{"compound": "ordered InSb0.5As0.5", "space_group": "P-4m2", "method": "PET-OMat-S (machine-learned potential)", "unit cell volume (12 atoms) [Å³]": 395.9, "volume per atom [Å³]": 32.99}
{"compound": "Rb4Te3Se", "space_group": "Pm", "method": "PET-OMAD-S+D3(BJ) (machine-learned potential)", "unit cell volume [Å³]": 266.0, "number of formula units Z": 1}